DFT results

Q: What does HSE06 give for a B_Si center in melt-quenched amorphous La18.18O63.64Si18.18 (remark: this method missed its lab check; a learned potential made the glass)?
A: The standard deviation of the vertical 0 → -1 trap level above the valence band edge, taken over sites is 0.29 eV.

Task: estimate the PBEsol result for a neutral B_i center in ordered Ca4Sb2.5P0.5 [I-4] (28-atom host supercell).
Answer: DOS within ~0.4 eV of EF 0.365 states/eV per atom

Q: What does r2SCAN give for Rb2CmF6 [P-62m]?
A: The Cm-site μ_spin magnitude (incl. SO coupling) is 5.37 μ_B and the net spin magnetic moment including spin–orbit interaction is 5.80 μB per formula unit.

Q: What does PBEsol give for LiCaIrH6 [F-43m]?
A: The lowest Γ-point phonon frequency excluding acoustic modes (imaginary reported as negative) is 168.9 cm^-1, the ⟨ε∞⟩ is 4.371, the directionally averaged long-wavelength refractive index is 2.091 and the birefringence (ne − no) is 0.000.

Task: estimate the r2SCAN shifted to the HSE06 gap result for Na2CaSbH [P4/mmm].
Answer: refractive index extrapolated to infinite wavelength 2.63, ε_inf 6.94, real part of the complex refractive index at 589 nm 3.44, birefringence Δn at long wavelengths 0.271, Δn(589 nm) 0.993 and threshold energy for direct absorption of 1 per micrometer 2.13 eV

Q: What does HSE06 give for AgBiSBr2 [Cmcm]?
A: The calculated minimum direct band gap is 1.35 eV, the calculated energy gap including spin-orbit interaction is 1.00 eV and the calculated minimum direct band gap with spin-orbit coupling is 1.00 eV.

Task: estimate the r2SCAN+rVV10 result for Rb3La2ScTe6 [C2/m].
Answer: calculated minimum direct band gap 2.07 eV and calculated energy gap including spin-orbit interaction 1.40 eV

Task: estimate the r2SCAN result for TiNiRh4Zn2 [P4/mmm].
Answer: Vzz(Ti) -0.31 ×10²¹ V/m², electric field gradient asymmetry η at the titanium nucleus 0.00, abs(CQ) for Ti 1.85 MHz, highest NQR transition frequency for Ti 0.395 MHz, Vzz(Ni) 1.24 ×10²¹ V/m² and electric field gradient asymmetry η at the nickel nucleus 0.00

Q: What does r2SCAN+rVV10 give for Pa2Se4Cl [Ima2]?
A: The mean energy of the filled chlorine 3p states measured from the Fermi level is -4.65 eV.

Task: estimate the rVV10 result for ordered Ti0.5Zr0.5S0.5Se1.5 [P3m1].
Answer: B0 37 GPa

Q: What does r2SCAN+rVV10 with HSE06 band edges give for a H_i center in AgCd2InSe4 [I-42m] (growth conditions giving the lowest defect formation energy)?
A: The defect formation energy at mid-gap is 1.22 eV.

Q: What does r2SCAN give for UFeAl [Amm2]?
A: The net spin magnetic moment including spin–orbit interaction is 0.74 μB per formula unit.

Q: What does r2SCAN give for Ba4SrIr [C2/c]?
A: The shortest Ba–Ir distance is 2.99 angstrom and the shortest Ba–Sr distance is 4.45 angstrom.

Q: What does r2SCAN give for amorphous SiO2/largely crystalline HfO2 with an oxide layer of 50% P and 50% Yb, at 3.6×10¹⁴ cations/cm² (remark: a learned potential made the glass; this method failed its lab check)?
A: The threshold voltage shift ΔVth is -0.205 V, the extra thickness is 1.638 angstrom and the energy per cation with respect to the bulk crystalline oxide is -0.301 eV.

Task: estimate the r2SCAN result for CoNi2Pt6 [Fmmm].
Answer: on-site magnetic moment m_Co 2.28 μ_B and on-site magnetic moment m_Ni 1.06 μ_B

Q: What does r2SCAN+rVV10 give for melt-quenched amorphous HfO2-SiO2-SrO (molar ratio 57:35:8) (remark: a learned potential made the glass; this method failed its lab check; its conductivities tend to be low)?
A: The Allen-Feldman thermal conductivity at 600 K is 0.770 W/(m·K).

Q: What does r2SCAN give for KHfS2F [P21/m]?
A: The Vzz(K) is -0.91 ×10²¹ V/m², the electric field gradient asymmetry η at the potassium nucleus is 0.42, the abs(CQ) for K is 1.33 MHz, the highest NQR transition frequency for K is 0.683 MHz, the Vzz(Hf) is -10.8 ×10²¹ V/m² and the electric field gradient asymmetry η at the hafnium nucleus is 0.25.

Task: estimate the RS-DDH result for InBiTe2 [R3m].
Answer: calculated min. direct gap 0.640 eV

Task: estimate the PBEsol result for VMo2CrN4 [P3m1].
Answer: B0 373 GPa

Q: What does r2SCAN give for HfVInN [P-3m1] (on the lattice of HfTiInN)?
A: The DOS within ~0.2 eV of EF is 0.474 states/eV per atom.

Task: estimate the r2SCAN result for Zr3CuGa3 [C2/m].
Answer: Vzz(Cu) 2.43 ×10²¹ V/m², electric field gradient asymmetry η at the copper nucleus 0.05, abs(CQ) for Cu 12.9 MHz and highest NQR transition frequency for Cu 6.48 MHz

Q: What does rev-vdW-DF2 give for spinel MnFe2O4 [Fd-3m]?
A: The shear modulus (isotropic average) is 49.7 GPa, the aggregate Young's modulus is 135 GPa, the Poisson coefficient ν in the isotropic approximation is 0.357, the elastic constant C11 is 202 GPa, the elastic constant C12 is 136 GPa and the elastic constant C13 is 136 GPa.

Q: What does r2SCAN give for ordered Ba0.5Ca0.5O [Pnma] (at 300 kelvin)?
A: The median MFP of heat-carrying phonons is 23 nm, the median group velocity vg of the heat carriers is 2.5 km s⁻¹ and the median lifetime of heat-carrying phonons is 8.2 ps.

Q: What does r2SCAN+rVV10 give for P42/mmc PtS(101) on Fm-3m SrO(100)?
A: The work of separation per unit area is 1.25 J m⁻², the shortest distance across the interface is 2.18 angstrom and the interfacial dipole energy is 2.65 eV.